DFT results

Calculations on Pd6RuV2 [C2/m] with DFT-r2SCAN yield a field gradient Vzz (V) of 1.30 ×10²¹ V/m², a field gradient's asymmetry (V) of 0.83, a quadrupole coupling size (V) of 1.64 MHz, a highest NQR line (V) of 0.325 MHz, a field gradient Vzz (Ru) of -4.53 ×10²¹ V/m² and a field gradient's asymmetry (Ru) of 0.01.
Calculations on InScSe2 [P63/mmc] (-2% isotropic strain within the (0001) plane) with DFT-PBEsol yield an energy relative to the unstrained cell of 5.618 meV/atom and a mean in-plane stress, positive in tension of -1.931 GPa.
Calculations on Ta3W2Nb [P4/mmm] with rev-vdW-DF2 yield a volume of 17 Å³ per atom.
With r²SCAN+U shifted to the HSE06 gap, we obtain for ZnCrF5 [P21/c] a refractive index at 589 nm (at 5° from c) of 1.54, a refractive index at 589 nm (nearly perpendicular to the bc plane) of 1.56 and a refractive index at 589 nm (along b) of 1.57.
With DFT-r2SCAN, we obtain for rhombohedral lithium metaniobate [R3c] an electron effective mass of 1.60 electron masses.
With r²SCAN+rVV10 with HSE06 band edges, we obtain for R-3 CaPdF6(01-12) on P63/mmc WS2(0001) a valence offset (film less substrate) of -3.79 eV and a conduction offset (film less substrate) of -0.86 eV.
With SCAN, we obtain for As2Ir2Sr [I4/mmm] a density of states within about 0.2 eV of the Fermi level of 0.395 states/eV per atom.
Calculations on a (02-1) slab of HfLa3LiO9Ti [P-1] with DFT-r2SCAN yield a surface ionization energy of 6.1 eV.
Calculations on Os4P12Pr [Im-3] with DFT-r2SCAN yield a field gradient Vzz (Pr) of 0.00 ×10²¹ V/m², a field gradient Vzz (P) of -5.66 ×10²¹ V/m² and a field gradient's asymmetry (P) of 0.59.
Calculations on MgHg2Se2S [Cmc21] with r²SCAN and r²SCAN+rVV10 yield a refractive indices for light polarised (along a) of 2.697, a refractive indices for light polarised (along b) of 2.690 and a refractive indices for light polarised (along c) of 2.689.
With DFT-r2SCAN, we obtain for a (0001) slab of benitoite-type BaO9Si3Ti (half a plane of BaTi termination above 3 O) an outer atoms move out from slab middle (Ti) of -0.52 Å and an outer atoms move out from slab middle (Ba) of 0.11 Å.
Calculations on BaCu2O2 (001) grown on Sb2S3 (100) with r²SCAN+rVV10 yield a work of separation of 0.714 J/m² and a shortest distance across of 2.06 Å.
With DFT-HSE06, we obtain for a nearest-neighbor Sn_Ga–P_N pair in α-gallium mononitride (remark: shallow levels aren't counted) an only stable charge of 1 e.
With DFT-r2SCAN, we obtain for Al2VZn [P4/mmm] a quadrupole coupling size (Zn) of 9.46 MHz, a highest NQR line (Zn) of 2.82 MHz, a field gradient Vzz (Al) of 1.98 ×10²¹ V/m², a field gradient's asymmetry (Al) of 0.23, a quadrupole coupling size (Al) of 7.03 MHz and a highest NQR line (Al) of 2.09 MHz.
Calculations on Sc3CSbN [P-3m1] with DFT-r2SCAN yield a permittivity at 633 nm (ε1) of -0.64 and a permittivity at 633 nm (ε2) of 14.
With r²SCAN+U, we obtain for EuFrO8W2 [C2/c] a formation energy of -2.5 eV per atom.